* Cs2CrBr6 in Fm-3m, +3% uniaxial strain along [110], other dimensions held: PBEsol+DMFT largest long-lived d-shell local moment in the paramagnetic state 3.145 Bohr magnetons, maximum instantaneous local moment of a d shell 3.381 Bohr magnetons
* HfNbZnIn in P4mm: PBEsol+DMFT largest long-lived d-shell local moment in the paramagnetic state 0.098 Bohr magnetons, maximum instantaneous local moment of a d shell 1.748 Bohr magnetons, m*/m_band 1.056
* Ta5VCo10 in Immm, +1.5% biaxial strain parallel to (001): PBEsol+DMFT largest long-lived d-shell local moment in the paramagnetic state 0.555 Bohr magnetons, maximum instantaneous local moment of a d shell 1.898 Bohr magnetons, m*/m_band 1.473
* HfZrVN3(010) surface in Imm2, thickness t = 4.4 Å: PBEsol+DMFT largest long-lived d-shell local moment in the paramagnetic state 2.068 Bohr magnetons, maximum instantaneous local moment of a d shell 2.505 Bohr magnetons
* MoSTe in P-6m2, Br substitutional on Te (Br_Te), 1/8 substitution: PBEsol+DMFT largest long-lived d-shell local moment in the paramagnetic state 0.117 Bohr magnetons, maximum instantaneous local moment of a d shell 1.777 Bohr magnetons
* NbAs in I41md, +3.38% shear strain between [001] and [110]: PBEsol+DMFT largest long-lived d-shell local moment in the paramagnetic state 0.037 Bohr magnetons, maximum instantaneous local moment of a d shell 1.731 Bohr magnetons
* FeZnSn2O6 in R3, Ga substitutional on Fe (Ga_Fe), 1/4 substitution: PBEsol+DMFT largest long-lived d-shell local moment in the paramagnetic state 3.870 Bohr magnetons, maximum instantaneous local moment of a d shell 3.889 Bohr magnetons
* PbRuO3 in P21/m, pressure: 6 GPa: PBEsol+DMFT largest long-lived d-shell local moment in the paramagnetic state 0.067 Bohr magnetons, maximum instantaneous local moment of a d shell 1.497 Bohr magnetons
* Li3NbS3Te in R3m, +2% biaxial strain in the (0001) plane: PBEsol+DMFT largest long-lived d-shell local moment in the paramagnetic state 0.019 Bohr magnetons, maximum instantaneous local moment of a d shell 1.667 Bohr magnetons
* Ni2Pd2In5Bi in P3m1: PBEsol+DMFT largest long-lived d-shell local moment in the paramagnetic state 0.053 Bohr magnetons, maximum instantaneous local moment of a d shell 0.952 Bohr magnetons, m*/m_band 1.115
* NbVW in Imma: PBEsol+DMFT largest long-lived d-shell local moment in the paramagnetic state 0.092 Bohr magnetons, maximum instantaneous local moment of a d shell 1.849 Bohr magnetons, m*/m_band 1.150
* La2Rh4NiPdB2 in I4/mmm: PBEsol+DMFT largest long-lived d-shell local moment in the paramagnetic state 0.037 Bohr magnetons, maximum instantaneous local moment of a d shell 1.201 Bohr magnetons, m*/m_band 1.090
* HfTiZr6 in Cmmm: PBEsol+DMFT largest long-lived d-shell local moment in the paramagnetic state 0.475 Bohr magnetons, maximum instantaneous local moment of a d shell 1.706 Bohr magnetons, m*/m_band 1.085
* V5Fe in P4/mmm: PBEsol+DMFT largest long-lived d-shell local moment in the paramagnetic state 0.238 Bohr magnetons, maximum instantaneous local moment of a d shell 1.893 Bohr magnetons, m*/m_band 1.310
* VMnAl2 in Imm2: PBEsol+DMFT largest long-lived d-shell local moment in the paramagnetic state 0.041 Bohr magnetons, maximum instantaneous local moment of a d shell 1.940 Bohr magnetons
* Co2Si in Fm-3m, -1% biaxial strain parallel to (001): PBEsol+DMFT largest long-lived d-shell local moment in the paramagnetic state 0.263 Bohr magnetons, maximum instantaneous local moment of a d shell 1.383 Bohr magnetons, m*/m_band 1.542
* PdAu in Pm-3m: PBEsol+DMFT largest long-lived d-shell local moment in the paramagnetic state 0.042 Bohr magnetons, maximum instantaneous local moment of a d shell 0.648 Bohr magnetons, m*/m_band 1.055
* Ti2NbFe in Cmmm: PBEsol+DMFT largest long-lived d-shell local moment in the paramagnetic state 0.207 Bohr magnetons, maximum instantaneous local moment of a d shell 1.752 Bohr magnetons, m*/m_band 1.219
* Sc2Rh4GaAl in P4/mmm: PBEsol+DMFT largest long-lived d-shell local moment in the paramagnetic state 0.027 Bohr magnetons, maximum instantaneous local moment of a d shell 1.171 Bohr magnetons, m*/m_band 1.038
* MoIn2SbO8 in Cmmm: PBEsol+DMFT largest long-lived d-shell local moment in the paramagnetic state 0.919 Bohr magnetons, maximum instantaneous local moment of a d shell 1.657 Bohr magnetons
* TiRuAl2 in P-6m2: PBEsol+DMFT largest long-lived d-shell local moment in the paramagnetic state 0.147 Bohr magnetons, maximum instantaneous local moment of a d shell 1.670 Bohr magnetons, m*/m_band 1.166
* RhNbO4 in I41md: PBEsol+DMFT largest long-lived d-shell local moment in the paramagnetic state 0.030 Bohr magnetons, maximum instantaneous local moment of a d shell 1.344 Bohr magnetons
* Sc3Mn2IrSnGe2 in Amm2: PBEsol+DMFT largest long-lived d-shell local moment in the paramagnetic state 2.929 Bohr magnetons, maximum instantaneous local moment of a d shell 3.219 Bohr magnetons
* Rh2NiGe in Fm-3m, (110) surface, 8.3 Å film: PBEsol+DMFT largest long-lived d-shell local moment in the paramagnetic state 0.703 Bohr magnetons, maximum instantaneous local moment of a d shell 1.200 Bohr magnetons
* Pt4Ni5, (100) slab, approximately 8 Å thick, {110} in cubic notation: PBEsol+DMFT largest long-lived d-shell local moment in the paramagnetic state 0.720 Bohr magnetons, maximum instantaneous local moment of a d shell 1.059 Bohr magnetons
* V2CrCo in P4/mmm: PBEsol+DMFT largest long-lived d-shell local moment in the paramagnetic state 0.466 Bohr magnetons, maximum instantaneous local moment of a d shell 1.893 Bohr magnetons, m*/m_band 1.520
* Mn7Ga in I4/mmm: PBEsol+DMFT largest long-lived d-shell local moment in the paramagnetic state 2.385 Bohr magnetons, maximum instantaneous local moment of a d shell 2.855 Bohr magnetons
* ZrTiSi in I4/mmm: PBEsol+DMFT largest long-lived d-shell local moment in the paramagnetic state 0.305 Bohr magnetons, maximum instantaneous local moment of a d shell 1.660 Bohr magnetons, m*/m_band 1.221
* CaMn4Ge6 in I-42m: PBEsol+DMFT largest long-lived d-shell local moment in the paramagnetic state 1.251 Bohr magnetons, maximum instantaneous local moment of a d shell 2.253 Bohr magnetons, m*/m_band 2.482
* Ru2Cu in P63/mmc: PBEsol+DMFT largest long-lived d-shell local moment in the paramagnetic state 0.175 Bohr magnetons, maximum instantaneous local moment of a d shell 1.585 Bohr magnetons, m*/m_band 1.209
* MnS2 in R-3m, lattice parameters set to TiS2 values: PBEsol+DMFT largest long-lived d-shell local moment in the paramagnetic state 3.200 Bohr magnetons, maximum instantaneous local moment of a d shell 3.428 Bohr magnetons
* MgMnIn4Se8 in R3m: PBEsol+DMFT (remark: not the ground state) largest long-lived d-shell local moment in the paramagnetic state 4.510 Bohr magnetons, maximum instantaneous local moment of a d shell 4.551 Bohr magnetons